Crystal	Symmetry	System	Method	Remark	Result
CsFeCrCl6	C2	-	r2SCAN+U+rVV10 shifted to the HSE06 gap	-	calculated onset above band gap 0.02 eV; onset of direct absorption at 10 per μm 4.30 eV; direct absorption at 589 nm 0.00 per μm; efficiency of an ideal solar cell 0.5 μm thick by direct absorption 3.2 %
As2TeSe2	R-3m	holes	HSE06+SOC	-	Seebeck coefficient at 600 K (doping 1e+18 per cm³) 367 μV/K; Seebeck coefficient at 600 K (doping 1e+19 per cm³) 428 μV/K; Seebeck coefficient at 600 K (doping 1e+20 per cm³) 243 μV/K; Seebeck coefficient at 600 K (doping 1e+21 per cm³) 98 μV/K
Sc2S2BrCl	Pmm2	-	r2SCAN+rVV10	-	energy above hull 1 meV/atom; cohesive energy 5.12 eV/atom; density 3.09 g/cm³
ZnIn3	R-3m	-	r²SCAN	-	mean Bader basin volume (Zn) 19.0 Å³; mean Bader basin volume (In) 25.4 Å³
rutile SnO2	P42/mnm	-1.5% biaxial strain in the (100) plane	AM05	-	hole mass (harmonic mean over directions) 1.603 m_e; energy relative to the unstrained cell 4.771 meV/atom; mean in-plane stress, positive in tension -3.995 GPa
Sc6Ga2Sn	Immm	-	r²SCAN	-	magnetisation 0.10 T; spin polarisation at Fermi level 53 %
Mg3SnCl8	R-3m	-	r2SCAN+rVV10	-	calculated band gap 3.37 eV
K2Pt(CN)4I2	P21/c	-	r2SCAN shifted to the HSE06 gap	-	calculated onset above band gap 0.62 eV; onset of direct absorption at 10 per μm 3.00 eV; direct absorption at 589 nm 0.00 per μm; efficiency of an ideal solar cell 0.5 μm thick by direct absorption 4.5 %
PtIn5	I4/mcm	-	r²SCAN	-	interband ε2 (0.5 eV) 47; interband ε2 (0.75 eV) 66; interband ε2 (1 eV) 65; interband ε2 (1.25 eV) 59; interband ε2 (1.5 eV) 57; interband ε2 (2 eV) 38
Sr2IrSbN	P4/mmm	-	r2SCAN+rVV10	-	quadrupole coupling size (Sb) 483 MHz; highest NQR line (Sb) 145 MHz; field gradient Vzz (N) -6.09 ×10²¹ V/m²; field gradient's asymmetry (N) 0.00; quadrupole coupling size (N) 3.01 MHz; highest NQR line (N) 2.26 MHz
Ta4WRh	P4/mmm	-	r²SCAN	-	electrons per atom (filled shells, Ta 5d) 3.9; band centre from the Fermi level (filled shells, Ta 5d) -2.45 eV; electrons per atom (filled shells, W 5d) 5.0; band centre from the Fermi level (filled shells, W 5d) -2.18 eV; electrons per atom (filled shells, Rh 4d) 8.2; band centre from the Fermi level (filled shells, Rh 4d) -3.68 eV
MnFeB2	Pmc21	-	r²SCAN	-	volume 8.3 Å³ per atom
Co5GaC2	Immm	-	HSE	-	density of states within about 0.4 eV of the Fermi level 0.242 states/eV per atom; spin polarisation near the Fermi level -2.13 %; largest spin moment on one atom 1.994 μB
DyH2 (111) (Fm-3m)/Sc2O2S (0001) (P63/mmc) stack	-	-	r2SCAN+rVV10	-	shortest distance across 2.09 Å; interface dipole -0.12 eV
ZrV3O9	Cc	-	r2SCAN+U	the magnetic order is undecided	largest atomic moment 0.58 μB; magnetisation 0.05 T; lead of parallel spins over the best other order 0.0 meV per magnetic atom
GaSb (110) (F-43m) on AlInAs2 (100) (P-4m2) [zincblende (110)]	-	-	r2SCAN+rVV10	not checked against measurements	valence offset (film less substrate) 0.86 eV; conduction offset (film less substrate) 0.02 eV